At the HSE06 level, La2MgB2O7 in P-421m shows an E_f of -3.10 eV per atom.

At the r2SCAN level, Co2 P1 Sn1 in #59 (remark: metallic, and in good metals electrons carry most of the heat) shows a bulk modulus divided by modulus of rigidity of 1.96, a longitudinal wave velocity of 5.85 km s⁻¹, a transverse elastic wave velocity v_t of 3.23 km s⁻¹, an average speed of sound of 3.60 km s⁻¹, a Debye temperature (Θ_D) of 447 K and a κ_L,min of 1.2 W/m-K.

At the r2SCAN level, RbLiCuF6 in Imma shows an average Bader volume of Rb of 27.9 Å3, an average Bader volume of Li of 2.8 Å3, an average Bader volume of Cu of 6.5 Å3 and an average Bader volume of F of 14.3 Å3.

According to r2SCAN, Mn1 P2 Ru1 Y1 in #119 has a DOS(E_F) of 0.53 per eV per atom.

At the r2SCAN level, Ca1 Ga2 Ir1 Ru1 in #129 shows an absorption cross section per particle volume (C_abs/V) for a small sphere immersed in water, 400 to 700 nm of 17 μm²/μm³ and an absorption cross section per particle volume (C_abs/V) for a small sphere immersed in water, 700 to 1350 nm of 4.1 μm²/μm³.

At the r2SCAN+D3(BJ) level, W3S2Se4 in P3m1 (+1.5% uniaxial strain along [11-20], other dimensions held) shows a directional harmonic mean hole mass ⟨1/m_h*⟩⁻¹ of 0.822 m_e, an E(ε) − E(0) of 2.831 meV per atom and a uniaxial stress (tension positive) of 3.042 GPa.

At the r2SCAN+U level, Fe2 O3 in #12 shows an elastic shear modulus of 66 GPa and a Young's modulus E of 175 GPa. When Fe2 O3 (hematite, R-3c) is measured, the shear modulus is 91 GPa (298 K) and the Young's modulus is 275 GPa.

According to r2SCAN, F6 Re1 Tl1 in #166 has a μ_Re of 0.92 μ_B and a μ_F of 0.06 μ_B.